Q: What does DFT-r2SCAN give for Ga3 Ni2 (P-3m1)?
A: The Drude plasma frequency is 5.5 eV, the square root of the mean-square Fermi velocity is 0.77 ×10⁶ m/s, the ω_log is 19 meV, the Allen–Dynes root-mean-square phonon frequency ω2 is 21 meV, the electron-phonon coupling constant λ times mean square phonon energy is 80 meV² and the λ-weighted median phonon energy is 20 meV.

Task: estimate the PBEsol with spin–orbit coupling result for Ba2 In4 Pd1 Pt1 (Amm2).
Answer: plasma energy ħω_p along a 3.7 eV, b-axis plasma energy 3.6 eV and plasma energy along the c axis 3.8 eV

Task: estimate the DFT-r2SCAN result for Co3 Ni1 Si8 (Pm-3m).
Answer: Drude plasma frequency 5.9 eV, square root of the mean-square Fermi velocity 0.84 ×10⁶ m/s, ω_log 29 meV, Allen–Dynes root-mean-square phonon frequency ω2 35 meV, electron-phonon coupling constant λ times mean square phonon energy 370 meV² and λ-weighted median phonon energy 36 meV

Task: estimate the DFT-r2SCAN result for D1a MoNi4.
Answer: plasma energy ħω_p along a 3.0 eV and plasma energy along the c axis 3.8 eV

Q: What does DFT-r2SCAN give for Ge4 Ni4 Pr3 (Immm)?
A: The Drude plasma frequency is 3.5 eV, the square root of the mean-square Fermi velocity is 0.36 ×10⁶ m/s, the ω_log is 12 meV, the Allen–Dynes root-mean-square phonon frequency ω2 is 15 meV, the electron-phonon coupling constant λ times mean square phonon energy is 120 meV² and the λ-weighted median phonon energy is 12 meV.

Q: What does DFT-r2SCAN give for Au2 Si2 Y1 (I4/mmm)?
A: The Drude plasma frequency is 5.0 eV, the square root of the mean-square Fermi velocity is 0.84 ×10⁶ m/s, the N(EF) for both spins is 0.25 per eV per atom, the λe-ph is 0.39, the electron-phonon coupling parameter for transport is 0.40 and the λtr-weighted median phonon energy is 11 meV.

Q: What does DFT-r2SCAN give for tetradymite-type Hf2PTe2 (R-3m)?
A: The plasma energy ħω_p along a is 4.5 eV and the plasma energy along the c axis is 1.4 eV.

Task: estimate the DFT-r2SCAN result for Au1 Ba2 Cu1 (Pmc21).
Answer: Drude plasma frequency 2.4 eV, square root of the mean-square Fermi velocity 0.33 ×10⁶ m/s, N(EF) for both spins 0.65 per eV per atom, λe-ph 0.35, electron-phonon coupling parameter for transport 0.35 and λtr-weighted median phonon energy 7.2 meV